First-principles data

| compound | symmetry | functional | remark | result |
|---|---|---|---|---|
| InRuBa<sub>2</sub>O<sub>6</sub> | Fm-3m | SevenNet-0 (machine-learned potential) | not the ground state | unit cell volume 577.4 Å³; number of formula units Z 4 |
| KF<sub>2</sub> | I4/mmm | r2SCAN | - | unit cell volume 97.56 Å³; number of formula units Z 2 |
| Zr4NbPd3 | P4/mmm | PET-MAD-S 1.6 (machine-learned potential) | - | unit cell volume 152.6 Å³; number of atoms in the cell 8 |
| AgCoBaP | P4/nmm | r2SCAN | - | unit cell volume (Z = 2) 174.6 Å³; volume per atom 21.82 Å³ |
| ZrLi<sub>2</sub>TeO<sub>6</sub> | R3 | SevenNet-0 (machine-learned potential) | - | unit cell volume (hexagonal axes, 30 atoms) 334.8 Å³ |
| nickel stannate | R-3 | r2SCAN | - | unit cell volume (hexagonal axes) 333.8 Å³; number of atoms in the cell 30; volume per atom 11.13 Å³ |
| Ge<sub>4</sub>TeSe<sub>3</sub> | Pmn2<sub>1</sub> | r2SCAN+rVV10 | - | unit cell volume (16 atoms) 387.2 Å³ |
| PbTiS<sub>2</sub>Se<sub>2</sub> | P3m1 | rev-vdW-DF2 | - | unit cell volume (6 atoms) 139.4 Å³ |
| FeLiS<sub>2</sub> | P-3m1 | PBEsol | - | unit cell volume 55.45 Å³; number of atoms in the cell 4; volume per atom 13.86 Å³ |
| CuTa<sub>2</sub>Zr<sub>2</sub> | I4/mmm | LDA | - | unit cell volume (10 atoms) 177.8 Å³; volume per atom 17.78 Å³ |
| Cs2AgSbI6 | P-3m1 | r2SCAN+rVV10 | - | unit cell volume (Z = 1) 418.1 Å³ |
| Rb3Sb2Br9 | P-3m1 | PBE | - | unit cell volume (14 atoms) 549.2 Å³ |
| Pd<sub>2</sub>ZrLaGe<sub>2</sub> | P-3m1 | MACE-MPA-0 (machine-learned potential) | - | unit cell volume (Z = 1) 122.7 Å³ |
| 2H-barium manganite | P6<sub>3</sub>/mmc | PBEsol | not the ground state | unit cell volume (10 atoms) 135.2 Å³ |
| Zr3NiIn2 | P-3m1 | PBEsol | - | unit cell volume 118.6 Å³; number of formula units Z 1; volume per atom 19.77 Å³ |
| PdTa<sub>5</sub> | Cmmm | SevenNet-l3i5 (machine-learned potential) | - | unit cell volume 214.6 Å³; number of formula units Z 2 |
| AgCuBa<sub>2</sub>C | P4/mmm | r2SCAN | - | unit cell volume 129.5 Å³; number of formula units Z 1 |
| tetragonal BaCaCu4O4 | I-4m2, no. 119 | PBEsol | - | unit cell volume 295.9 Å³; number of formula units Z 2 |
| Pb<sub>5</sub>S<sub>3</sub>Se<sub>2</sub> | C2/m | HSE06 | - | unit cell volume (20 atoms) 553.5 Å³; volume per atom 27.68 Å³ |
| Au<sub>6</sub>Ta<sub>5</sub>C<sub>4</sub> | P-3m1 | r2SCAN | - | unit cell volume 216.8 Å³; number of atoms in the cell 15 |
| ZrTi2Ru | P4/mmm | r2SCAN+rVV10 | - | unit cell volume (Z = 1) 67.93 Å³ |
| SrLa3NiCoO8 | Pm | r2SCAN+U | - | unit cell volume 186.2 Å³; number of formula units Z 1 |
| BiSbTe3 | Pmc21 | PET-OMAD-S+D3(BJ) (machine-learned potential) | - | unit cell volume 601.0 Å³; number of formula units Z 4 |
| aluminum vanadate | C2/m | MACE-MPA-0 (machine-learned potential) | - | unit cell volume (24 atoms) 268.5 Å³; volume per atom 11.19 Å³ |